Computed values

Crystal	Symmetry	Functional	Result
Sc5Ni2Ag	I4/mcm	r2SCAN	bulk resistivity times mean free path along the axis where the product is largest 28.6 ×10⁻¹⁶ Ω m²; spin polarization of the current -2 %
Fr4Ag3AuS4	C2/m	HISS+SOC	computed energy band gap 2.93 eV
Ge1 Pt1 Se2 Te2	P-1, #2	HSE06	computed energy band gap 0.00 eV
Ca1 Rb1 S4 V1	P21/m, #11	r2SCAN+rVV10	hole effective mass along [010] 0.51 m_0; effective hole mass along a direction 5° from the a axis 2.2 m_0; m* of holes at 5° from the normal to (001) 24 m_0